DFT results

1. CrRhSnO6 (P42nm): r2SCAN+U N(EF) with SOC 0.06 per eV per atom
2. Ta4FeGe3 (#140): DFT-r2SCAN N(EF) with SOC 0.43 per eV per atom